Computed values

* Sr(ClO$_{4}$)$_{2}$·4H$_{2}$O (No. 2), holes in the valence band: r2SCAN+SOC (remark: The holes are so heavy that they may hop rather than move in bands, which the calculation assumes) thermopower S with 1e+18 carriers/cm³ at 600 K 835 μV K⁻¹, thermopower S with 1e+19 carriers/cm³ at 600 K 637 μV K⁻¹, thermopower S with 1e+20 carriers/cm³ at 600 K 439 μV K⁻¹, thermopower S with 1e+21 carriers/cm³ at 600 K 242 μV K⁻¹
* MgCdTe$_{2}$ (No. 31), holes in the valence band: r2SCAN+SOC thermopower S with 1e+18 carriers/cm³ at 600 K 596 μV K⁻¹, thermopower S with 1e+19 carriers/cm³ at 600 K 399 μV K⁻¹, thermopower S with 1e+20 carriers/cm³ at 600 K 217 μV K⁻¹, thermopower S with 1e+21 carriers/cm³ at 600 K 72 μV K⁻¹
* BaYCuTe3 (Cmcm), holes: r2SCAN+SOC (remark: The undoped crystal's own electrons and holes change the coefficient by 10 μV/K or more up to 10¹⁸ per cm³ at 600 K and up to 10¹⁹ at 900 K, and the second set's often at heavier doping and lower temperature too. Those values hang on the gap, and on giving electrons and holes the same relaxation time. r2SCAN usually makes a gap too narrow. HSE06 gives these bands a gap of 0.90 eV) thermopower S with 1e+18 carriers/cm³ at 600 K 493 μV K⁻¹, thermopower S with 1e+19 carriers/cm³ at 600 K 315 μV K⁻¹, thermopower S with 1e+20 carriers/cm³ at 600 K 156 μV K⁻¹, thermopower S with 1e+21 carriers/cm³ at 600 K 44 μV K⁻¹
* SmOF (No. 166), electron transport: r2SCAN+SOC thermopower S with 1e+18 carriers/cm³ at 600 K -712 μV K⁻¹, thermopower S with 1e+19 carriers/cm³ at 600 K -513 μV K⁻¹, thermopower S with 1e+20 carriers/cm³ at 600 K -315 μV K⁻¹, thermopower S with 1e+21 carriers/cm³ at 600 K -121 μV K⁻¹
* Ga$_{7}$S$_{10}$ (No. 155), electron transport: r2SCAN+SOC thermopower S with 1e+18 carriers/cm³ at 600 K -675 μV K⁻¹, thermopower S with 1e+19 carriers/cm³ at 600 K -477 μV K⁻¹, thermopower S with 1e+20 carriers/cm³ at 600 K -280 μV K⁻¹, thermopower S with 1e+21 carriers/cm³ at 600 K -93 μV K⁻¹
* BiMg$_{2}$InO$_{6}$ (No. 146), holes in the valence band: r2SCAN+SOC thermopower S with 1e+18 carriers/cm³ at 600 K 847 μV K⁻¹, thermopower S with 1e+19 carriers/cm³ at 600 K 649 μV K⁻¹, thermopower S with 1e+20 carriers/cm³ at 600 K 451 μV K⁻¹, thermopower S with 1e+21 carriers/cm³ at 600 K 253 μV K⁻¹
* GaVO$_{4}$ (No. 63), electron transport: HSE06+SOC thermopower S with 1e+18 carriers/cm³ at 600 K -848 μV K⁻¹, thermopower S with 1e+19 carriers/cm³ at 600 K -650 μV K⁻¹, thermopower S with 1e+20 carriers/cm³ at 600 K -452 μV K⁻¹, thermopower S with 1e+21 carriers/cm³ at 600 K -258 μV K⁻¹
* Ga$_{3}$AlP$_{4}$ (No. 215), holes in the valence band: r2SCAN+SOC thermopower S with 1e+18 carriers/cm³ at 600 K 642 μV K⁻¹, thermopower S with 1e+19 carriers/cm³ at 600 K 444 μV K⁻¹, thermopower S with 1e+20 carriers/cm³ at 600 K 252 μV K⁻¹, thermopower S with 1e+21 carriers/cm³ at 600 K 91 μV K⁻¹
* ZrGeSe3S (Cmc21), holes: r2SCAN+SOC (remark: The undoped crystal's own electrons and holes change the coefficient by 10 μV/K or more up to 10¹⁸ per cm³ at 900 K, and the second set's often at heavier doping and lower temperature too. Those values hang on the gap, and on giving electrons and holes the same relaxation time. r2SCAN usually makes a gap too narrow. HSE06 gives these bands a gap of 1.24 eV) thermopower S with 1e+18 carriers/cm³ at 600 K 528 μV K⁻¹, thermopower S with 1e+19 carriers/cm³ at 600 K 332 μV K⁻¹, thermopower S with 1e+20 carriers/cm³ at 600 K 153 μV K⁻¹, thermopower S with 1e+21 carriers/cm³ at 600 K 46 μV K⁻¹
* Mg$_{3}$HgSe$_{4}$ (No. 215), holes in the valence band: r2SCAN+SOC thermopower S with 1e+18 carriers/cm³ at 600 K 694 μV K⁻¹, thermopower S with 1e+19 carriers/cm³ at 600 K 496 μV K⁻¹, thermopower S with 1e+20 carriers/cm³ at 600 K 302 μV K⁻¹, thermopower S with 1e+21 carriers/cm³ at 600 K 140 μV K⁻¹
* AgIn(SO$_{4}$)$_{2}$ (No. 12), holes in the valence band: r2SCAN+SOC (remark: The holes are so heavy that they may hop rather than move in bands, which the calculation assumes) thermopower S with 1e+18 carriers/cm³ at 600 K 811 μV K⁻¹, thermopower S with 1e+19 carriers/cm³ at 600 K 613 μV K⁻¹, thermopower S with 1e+20 carriers/cm³ at 600 K 414 μV K⁻¹, thermopower S with 1e+21 carriers/cm³ at 600 K 211 μV K⁻¹
* Au3ScO6 (P-1), electrons: r2SCAN+SOC (remark: The undoped crystal's own electrons and holes change the coefficient by 10 μV/K or more up to 10¹⁸ per cm³ at 900 K, and the second set's often at heavier doping and lower temperature too. Those values hang on the gap, and on giving electrons and holes the same relaxation time. r2SCAN usually makes a gap too narrow. HSE06 gives these bands a gap of 2.52 eV) thermopower S with 1e+18 carriers/cm³ at 600 K -780 μV K⁻¹, thermopower S with 1e+19 carriers/cm³ at 600 K -581 μV K⁻¹, thermopower S with 1e+20 carriers/cm³ at 600 K -383 μV K⁻¹, thermopower S with 1e+21 carriers/cm³ at 600 K -186 μV K⁻¹
* Ba$_{2}$ZnSi$_{2}$O$_{7}$ (No. 15), holes in the valence band: HSE06+SOC thermopower S with 1e+18 carriers/cm³ at 600 K 754 μV K⁻¹, thermopower S with 1e+19 carriers/cm³ at 600 K 556 μV K⁻¹, thermopower S with 1e+20 carriers/cm³ at 600 K 359 μV K⁻¹, thermopower S with 1e+21 carriers/cm³ at 600 K 168 μV K⁻¹
* C$_{14}$H$_{8}$Ag$_{2}$N$_{8}$ (No. 2), electron transport: r2SCAN+SOC thermopower S with 1e+18 carriers/cm³ at 600 K -651 μV K⁻¹, thermopower S with 1e+19 carriers/cm³ at 600 K -453 μV K⁻¹, thermopower S with 1e+20 carriers/cm³ at 600 K -259 μV K⁻¹, thermopower S with 1e+21 carriers/cm³ at 600 K -84 μV K⁻¹
* AgCd$_{2}$GaTe$_{4}$ (No. 121), electron transport: r2SCAN+SOC thermopower S with 1e+18 carriers/cm³ at 600 K -280 μV K⁻¹, thermopower S with 1e+19 carriers/cm³ at 600 K -118 μV K⁻¹, thermopower S with 1e+20 carriers/cm³ at 600 K -60 μV K⁻¹
* AgIn3Se5 (P1), holes: HSE06+SOC thermopower S with 1e+18 carriers/cm³ at 600 K 596 μV K⁻¹, thermopower S with 1e+19 carriers/cm³ at 600 K 401 μV K⁻¹, thermopower S with 1e+20 carriers/cm³ at 600 K 226 μV K⁻¹, thermopower S with 1e+21 carriers/cm³ at 600 K 96 μV K⁻¹